orthorhombic Gd₃SbO₇ (space group Cmcm); DFT (r2SCAN); S_vib at 50 K 21 J/(mol K); S_vib at 100 K 69 J/(mol K); S_vib at 200 K 165 J/(mol K); S_vib at 298 K 244 J/(mol K); S_vib at 600 K 412 J/(mol K); S_vib at 1000 K 547 J/(mol K)
Ti2Ta2Zn (space group Fmmm); DFT (r2SCAN); energy above the ground-state hull 64 meV per atom; cohesive energy of the solid 5.40 eV per atom; DOS at EF 0.92 per eV per atom; γ_band 10.85 mJ/(mol K²); volumetric mass density 10.24 g/cc; SOC-corrected formation energy -0.049 eV per atom
monoclinic strontium iron platinum oxide (Sr₂FePtO₆) (space group P2₁/c); r2SCAN+U; S_vib at 50 K 16 J/(mol K); S_vib at 100 K 62 J/(mol K); S_vib at 200 K 157 J/(mol K); S_vib at 298 K 232 J/(mol K); S_vib at 600 K 388 J/(mol K); S_vib at 1000 K 511 J/(mol K)
CePtIn (space group P-62m); DFT (r2SCAN); S_vib at 50 K 23.7 J/(mol K); S_vib at 100 K 60.6 J/(mol K); S_vib at 200 K 107.7 J/(mol K); S_vib at 298 K 136.5 J/(mol K); S_vib at 600 K 188.4 J/(mol K); S_vib at 1000 K 226.5 J/(mol K)